Calculated properties

| compound | space group | functional | ΔEf [eV per atom] |
|---|---|---|---|
| CaHf2N3 | P6_3/mmc | DFT (r2SCAN) | -1.84 |
| V2Fe4BeSi | P4/mmm | DFT-PBEsol | -0.49 |